Simulation summary

At the PET-OMat-S+D3(BJ) (machine-learned potential) level, Ag2GaAlS4 (I-4) shows a unit cell volume of 336.2 Å³ and a number of formula units Z of 2.

According to PBE+D3(BJ), Hf1 S1 Se1 (P3m1) has a unit cell volume of 68.56 Å³ and a number of formula units Z of 1.

According to r2SCAN, Mn2 P2 Y1 (I4/mmm) has a unit cell volume of 161.0 Å³ and a number of atoms in the cell of 10.

At the r²SCAN+rVV10 level, Bi8 Sb1 (P-3m1) shows a unit cell volume of 299.7 Å³, a number of formula units Z of 1 and a volume per atom of 33.30 Å³.

At the BEEF-vdW level, PbCuAsS3 (Pmn21) shows a unit cell volume (Z = 4) of 586.8 Å³ and a volume per atom of 24.45 Å³.

At the PET-OMAD-S (machine-learned potential) level, β-NiGa shows a unit cell volume of 23.78 Å³ and a number of formula units Z of 1.

At the PET-OMAD-S (machine-learned potential) level, cubic double perovskite Ba2YNbO6 shows a unit cell volume (40 atoms) of 596.3 Å³.

According to PBE+D3, NaCl-type SrO has a unit cell volume (Z = 4) of 137.9 Å³.

According to PBEsol, Ba3 Mo1 O6 (C2/m) has a unit cell volume of 332.5 Å³ and a number of formula units Z of 2.

At the r2SCAN level, Hg3 Se4 Sn1 (I-42m) shows a unit cell volume of 506.6 Å³ and a number of formula units Z of 2.

According to r²SCAN+rVV10, Ba1 Sn1 Te2 (P21/c) has a unit cell volume (Z = 4) of 596.8 Å³.

At the HSE06 level, As1 K1 Mg1 O4 (C2) shows a unit cell volume (Z = 2) of 248.8 Å³ and a volume per atom of 17.77 Å³.

According to r2SCAN, Pd1 Pt3 (I4/mmm) has a unit cell volume (8 atoms) of 121.3 Å³.

According to r2SCAN, Al1 H1 Na1 Sb1 (P63mc) has a unit cell volume (8 atoms) of 178.6 Å³.

At the LDA level, Ni3CuBi2 (P-6m2) shows a unit cell volume (Z = 1) of 91.33 Å³.

According to r2SCAN, C1 Hf2 (P-3m1) has a unit cell volume of 49.32 Å³ and a number of atoms in the cell of 3.

According to HSEsol, Bi8 Ca8 Cl48 Cu1 K7 (P1) has a unit cell volume (72 atoms) of 2285 Å³.

At the PBEsol level, Ca1 Ge2 Pt4 (P42/mnm) shows a unit cell volume (14 atoms) of 237.9 Å³.

At the r2SCAN level, Ba1 H3 N1 O6 Sr1 (P-6) shows a unit cell volume of 145.9 Å³ and a number of atoms in the cell of 12.

At the PBEsol level, Ca5 Mg1 Se6 (P-62m) shows a unit cell volume (12 atoms) of 359.3 Å³.

According to r2SCAN, Ag2 La3 Pd4 (C2/m) has a unit cell volume of 413.3 Å³ and a number of formula units Z of 2.

At the r²SCAN+rVV10 level, Cu1 Se3 Tl1 Zr1 (Cmcm) shows a unit cell volume of 562.6 Å³ and a number of atoms in the cell of 24.

At the r2SCAN level, Au1 Ge4 K3 (Pmmn) shows a unit cell volume of 486.6 Å³ and a number of formula units Z of 2.

At the MACE-MPA-0 (machine-learned potential) level, In4 S2 Se3 (C2/m) shows a unit cell volume of 473.6 Å³ and a number of atoms in the cell of 18.

According to r2SCAN, O6 Pb2 Ti1 W1 (C2/m) has a unit cell volume (20 atoms) of 251.2 Å³.

At the PBE level, LiPF6 (R-3) shows a unit cell volume (hexagonal axes, 24 atoms) of 289.2 Å³ and a volume per atom of 12.05 Å³.

According to r²SCAN+rVV10, K6Si2O7 (P21/c) has a unit cell volume of 487.2 Å³, a number of formula units Z of 2 and a volume per atom of 16.24 Å³.

At the AM05 level, As1 Lu1 O6 Sr2 (C2/m) shows a unit cell volume (Z = 2) of 253.9 Å³.

At the r²SCAN+rVV10 level, As1 Mg1 Rb1 (P4/nmm) shows a unit cell volume (6 atoms) of 168.8 Å³.

According to r2SCAN, Ga1 O1 Sc1 (R-3m) has a unit cell volume (hexagonal axes, Z = 6) of 282.4 Å³.

According to SevenNet-l3i5 (machine-learned potential), Au1 F1 Rb2 (R-3m) has a unit cell volume (hexagonal axes, Z = 3) of 406.0 Å³.

At the r2SCAN level, RbK(N3)2 (I422) shows a unit cell volume of 281.0 Å³, a number of formula units Z of 2 and a volume per atom of 17.56 Å³.